Computed values

Y(CN2)F (P21/m), holes by HSE06 + spin-orbit coupling → Seebeck coefficient at room temperature and a carrier concentration of 1e+18 cm⁻³ 563 μV K⁻¹, Seebeck coefficient at room temperature and a carrier concentration of 1e+19 cm⁻³ 365 μV K⁻¹, Seebeck coefficient at room temperature and a carrier concentration of 1e+20 cm⁻³ 170 μV K⁻¹, Seebeck coefficient at room temperature and a carrier concentration of 1e+21 cm⁻³ 69 μV K⁻¹
La3FeSiS7 (P63) by r²SCAN → distance between the nearest silicon and sulfur atoms 2.10 Å, distance between the nearest iron and sulfur atoms 2.55 Å, distance between the nearest lanthanum and sulfur atoms 2.84 Å
rhombohedral Rb8I4Br3Cl (R-3m, #166) by r2SCAN+rVV10 shifted to the HSE06 gap → ordinary refractive index at 589 nm 1.68, n (E ∥ c, λ = 589 nm) 1.69
amorphous Zn76Ga24 oxide by r2SCAN+rVV10 (remark: a learned potential made the glass) → harmonic specific heat at 100 K 0.234 J/g·K, harmonic specific heat at 150 K 0.330 J/g·K, harmonic specific heat at 200 K 0.403 J/g·K, harmonic specific heat at 250 K 0.456 J/g·K, harmonic specific heat at room temperature 0.495 J/g·K, harmonic specific heat at 400 K 0.543 J/g·K
CaFeO3 (Pnma) by r2SCAN+U → unscreened Drude plasma energy 2.88 eV, lowest unscreened intraband plasma energy over electric-field directions 2.82 eV, lowest plasmon energy 4.54 eV, width of the transparency window above the plasmon 0.00 eV, solar-weighted absorptance of an optically thick sample 67 %, visible light transmittance of a 10 nm film 57 %
rhombohedral barium chromium sulfide Ba3Cr2S6 (R-3c, #167) by r2SCAN shifted to the HSE06 gap → calculated absorption onset energy minus bandgap 0.20 eV, absorption threshold for vertical transitions at α = 10 μm⁻¹ 2.47 eV, optical absorption coefficient for vertical transitions at a wavelength of 589 nm 0.00 per μm, η_max of an ideal 0.5 μm thick solar cell (direct transitions only) 15.6 %
tetragonal Zr-Pt-Al compound Zr3Pt12Al (P4/mmm, #123) by r²SCAN → electronic DOS at the Fermi energy 0.27 per eV per atom
tetragonal B4PAsSb2 (I-42m, #121) by LDA → V/N 14.8 A^3/atom
monoclinic strontium yttrium fluoride SrYF5 (C2/c, #15), Zr_Y center by HSE06 → (+/0) donor level above the valence band 7.10 eV, (+/0) donor level below the conduction band 2.38 eV, (0/-) acceptor level above the valence band 9.18 eV, (0/-) acceptor level below the conduction band 0.31 eV
Mn3Ni12Sn (P4/mmm) by r²SCAN → n(Mn 3d) per atom summed over filled states 5.7, mean energy of the filled manganese 3d states measured from the Fermi level -2.56 eV, n(Ni 3d) per atom summed over filled states 8.8, mean energy of the filled nickel 3d states measured from the Fermi level -2.08 eV, n(Sn 5s) per atom summed over filled states 1.5, mean energy of the filled tin 5s states measured from the Fermi level -8.72 eV
monoclinic AlNbO4 by AFQMC on cohesion (with the RPA's size correction) → atomisation energy per atom calculated with AFQMC 6.664 eV/atom, relative correlation contribution to the cohesive energy 37 %
monoclinic TlS2AtO8 (C2/m, #12) by r2SCAN shifted to the HSE06 gap → principal refractive index at 589 nm (axis close to the bc-plane normal) 1.65, refractive index along the b axis at 589 nm 1.91, n(589 nm) at 5° from c 1.95
rhombohedral Y-Rh-Zn-Al compound Y4RhZn2Al(01-12) slab (R-3m, #166), outermost layer Zn, subsurface Y by r²SCAN → surface energy 1.20 J m⁻²
tetragonal ZnGa2GeN4 (I-42m, #121), V_N center by r2SCAN with HSE06 band edges → no. of unpaired electrons for defect charge +3 0.00, no. of unpaired electrons for defect charge +2 1, no. of unpaired electrons for defect charge +1 0.00, no. of unpaired electrons for defect charge 0 1, no. of unpaired electrons for defect charge -1 0.00
La2AlGe3 (Imm2) by r²SCAN → L* value 73, CIELAB a* (+ red, − green) 4, CIELAB b* 0.00, CIELAB chroma C* 4
tetragonal Ga4Sb3As (I-42m, #121), Sb_Ga center by r2SCAN+rVV10 with HSE06 band edges → E_ZPL (electron capture, initial charge +2) 0.59 eV, lattice reorganization energy λ (e⁻ capture, initial q = +2) 0.14 eV, avg. phonon energy (e⁻ capture at q = +2) 19 meV, Huang–Rhys factor (lower bound) for electron capture in the +2 charge state 7.6, classical electron capture barrier ΔE_b (initial charge +2) 0.34 eV, emission maximum assuming radiative electron capture by a center of charge +2 0.44 eV